With r2SCAN with HSE06 band edges, we obtain for F on Se's site in Cu2ZnSiSe4 (space group Pmn21) (site 2a at 0 0.35 0.87, in the growth that favours it most) an energy of formation for net charge +1 with the electron chemical potential at the VBM of 1.06 eV and an energy of formation for net charge -1 with the electron chemical potential at the VBM of 3.41 eV.
With DFT-HSE06, we obtain for Oᵢ in a-Hf₁₈.₁₈La₁₈.₁₈O₆₃.₆₄ (mean over sites) (remark: this method failed its lab check; a learned potential made the glass) an effective Hubbard U in charge state 0 of 1.48 eV and an effective Hubbard U in charge state -1 of -0.94 eV.
With r2SCAN+rVV10, we obtain for C₄H₂₀N₁₈O₂ (space group P1̄) a Bader volume averaged over C sites of 5.4 Å^3, a Bader volume averaged over H sites of 2.9 Å^3, a Bader volume averaged over O sites of 19.0 Å^3 and a Bader volume averaged over N sites of 13.5 Å^3.
With PBEsol+DMFT, we obtain for FeCo3Al4 (space group P4/mmm) a maximum PM-phase persistent d-shell moment of 0.485 μB, a max. d-shell μ_inst of 1.685 μB and a m*/m_band of 1.517.
Calculations on BiPd₂Te₃ (space group P3̄m1) with r2SCAN+rVV10 yield a bulk modulus K of 62 GPa.
With DFT-r2SCAN, we obtain for Mg₄Pd₂Ga₅ (space group P2/m) an average net Bader charge per Mg atom of 1.57 e, an average net Bader charge per Pd atom of -1.51 e and an average net Bader charge per Ga atom of -0.65 e.
Calculations on Ba₂Cu₃ (space group R3̄m) with DFT-HSE06 yield an electronic DOS in a window of about ±0.2 eV centered on the Fermi energy of 0.478 states/eV per atom, a modulus of rigidity (Hill average) of 13.25 GPa, a Young's modulus (Voigt–Reuss–Hill average) of 33.80 GPa, a second-order elastic constant C11 of 44.04 GPa, a second-order elastic constant C12 of 17.47 GPa and a second-order elastic constant C13 of 17.73 GPa.
Calculations on carbon diselenide (space group P4₂/mnm) with optB86b-vdW yield a calculated VBM–CBM gap of 2.03 eV.
With HSE06 + spin-orbit coupling, we obtain for beta-RuP4 (space group P-1) an electrical conductivity per relaxation time σ/τ of the undoped material in its most conductive direction at 900 K of 0.00012 ×10¹⁸ per Ω m s, an electrical conductivity divided by relaxation time (undoped, second-best conducting axis, 900 K) of 6.9e-05 ×10¹⁸ per Ω m s and an intrinsic conductivity per relaxation time σ/τ at 900 K along the least conductive axis of 5.9e-05 ×10¹⁸ per Ω m s.
With DFT-r2SCAN, we obtain for Nb₅As₄ (space group I4/m) a V_zz(As) of -6.76 ×10²¹ V/m², an EFG asymmetry (As) of 0.54, a modulus of the arsenic nuclear quadrupole coupling e²Qq/h of 50.8 MHz and a max. NQR freq. (As) of 26.6 MHz.
Calculations on Rb2Li2GeS4 (space group C2/c) with r2SCAN+rVV10 yield a conduction-band effective mass 11° off the bc-plane normal of 0.48 m_0, a m_e* (11° from [001]) of 0.72 m_0 and an electron effective mass along the b axis of 1.1 m_0.
Calculations on BaZnGa₃ (space group I4mm) with DFT-r2SCAN (remark: metallic, and in good metals electrons carry most of the heat) yield a B/G ratio of 1.66, a P-wave velocity V_P of 3.93 km/s, a transverse acoustic velocity of 2.27 km/s, an average sound velocity of 2.52 km/s, a Debye temperature of 268 K and a minimum phonon thermal conductivity of 0.60 W m-1 K-1.
With r2SCAN+rVV10, we obtain for R-3c Ni3C(10-14) on F-43m AlSb(100) a closest atomic contact across the interface of 2.32 Å and an interfacial dipole of -0.736 eV.
With DFT-r2SCAN, we obtain for Mn₁₂Zn₄CN₃ (space group P4/mmm) a Mn 3d PDOS at E_F (states/eV/Mn atom) of 0.53, a Zn 3d PDOS at E_F (states/eV/Zn atom) of 0.014, a C 2p PDOS at E_F (states/eV/C atom) of 0.21 and a N 2p PDOS at E_F (states/eV/N atom) of 0.078.
With DFT-r2SCAN, we obtain for Mg₃TiPd₄ (space group P4/mmm) a lightness (L*) of 81, an a* of 0.00, a b* value of 7 and a CIELAB chroma of 7.
Calculations on an AlF₃(011̄2)/BAs(110) junction with r2SCAN+rVV10 yield an interface separation energy of 0.680 J/m², a closest atomic contact across the interface of 1.52 Å and an interfacial dipole of 0.592 eV.